1. In₂Li₂SiSe₆ (space group Cc), silicon vacancy, defect formation energy minimized over growth conditions: r2SCAN+rVV10 with HSE06 band edges (remark: further charges may be stable) formation energy with Fermi level at valence band top (charge -4) 10.15 eV